Computed values

Calculations on Ca2STe (R3m, no. 160) with r²SCAN yield a volume of the conventional unit cell (hexagonal axes) of 446.5 Å³ and a number of formula units Z of 3. With r2SCAN+U+rVV10, we obtain for Mn2O6SiSn (Cmmm, no. 65) a volume of the conventional unit cell (20 atoms) of 223.0 Å³. With GGA-PBE, we obtain for AgNi (Pm-3m, no. 221) a volume of the conventional unit cell of 28.82 Å³ and a number of atoms in the cell of 2. Calculations on HfW4Se10 (P-3m1) with rev-vdW-DF2 yield a volume of the conventional unit cell (Z = 1) of 317.1 Å³ and a volume per atom of 21.14 Å³. With r2SCAN+rVV10, we obtain for ScAsO4·2H2O (P21/c, no. 14) a volume of the conventional unit cell (Z = 4) of 517.9 Å³. With r²SCAN, we obtain for GaNSr (P4/nmm, no. 129) a volume of the conventional unit cell (Z = 2) of 112.5 Å³. With rMS-RPBEl, we obtain for Ag2GeS4Si (Fmm2, no. 42) a volume of the conventional unit cell (32 atoms) of 706.9 Å³ and a volume per atom of 22.09 Å³. With LDA, we obtain for AlBN2 (Cm) a volume of the conventional unit cell of 70.38 Å³, a number of formula units Z of 2 and a volume per atom of 8.797 Å³. Calculations on PtRb2Se2 (Immm, no. 71) with r2SCAN+rVV10 yield a volume of the conventional unit cell of 287.9 Å³ and a number of atoms in the cell of 10. Calculations on AgCo4MnSe8 (F-43m, no. 216) with GGA-PBEsol yield a volume of the conventional unit cell (Z = 4) of 1013 Å³. Calculations on C15 Cu2Mg with PET-OMat (a learned potential that was trained on PBE), at its own relaxed structure and not DFT's yield a volume of the conventional unit cell (Z = 8) of 345.1 Å³. With r2SCAN+rVV10, we obtain for AlCrCu (P4/nmm, no. 129) a volume of the conventional unit cell (6 atoms) of 73.21 Å³. With r2SCAN+rVV10, we obtain for Sc4Se9Y2 (P-3c1, no. 165) a volume of the conventional unit cell (Z = 2) of 764.4 Å³. Calculations on B4FeLi4Mn3O12 (P1, no. 1) with r2SCAN+U yield a volume of the conventional unit cell (24 atoms) of 238.8 Å³ and a volume per atom of 9.950 Å³. Calculations on F6GeRb2 (P42/mnm, no. 136) with r²SCAN yield a volume of the conventional unit cell of 409.5 Å³ and a number of formula units Z of 2. With PET-OMat-S (machine-learned potential), we obtain for MoN2W (P-6m2, no. 187) a volume of the conventional unit cell of 163.1 Å³, a number of formula units Z of 4 and a volume per atom of 10.19 Å³. With PBE+D3(BJ), we obtain for PtSSe3Ti (P3m1, no. 156) a volume of the conventional unit cell (Z = 1) of 120.9 Å³. Calculations on Co3Cu4Pd (P4/mmm, no. 123) with r²SCAN yield a volume of the conventional unit cell of 187.7 Å³, a number of formula units Z of 2 and a volume per atom of 11.73 Å³. With r²SCAN, we obtain for C5Hf4Zr (I4/m, no. 87) a volume of the conventional unit cell of 252.2 Å³ and a number of formula units Z of 2. Calculations on LiH4PCO3 (P21/c, no. 14) with rVV10 yield a volume of the conventional unit cell of 394.0 Å³ and a number of atoms in the cell of 40. Calculations on Mn4Si2Tb (P42/mnm, no. 136) with r²SCAN yield a volume of the conventional unit cell (14 atoms) of 224.7 Å³ and a volume per atom of 16.05 Å³. Calculations on Ti2TaSn (P42/mmc) with SevenNet-l3i5 (machine-learned potential) yield a volume of the conventional unit cell of 146.9 Å³ and a number of formula units Z of 2. With r²SCAN, we obtain for Al3B16Li9 (R-3m, no. 166) a volume of the conventional unit cell (hexagonal axes, Z = 3) of 872.8 Å³. Calculations on Mg5S3Se2 (Cm, no. 8) with r²SCAN yield a volume of the conventional unit cell of 479.1 Å³, a number of formula units Z of 2 and a volume per atom of 23.95 Å³.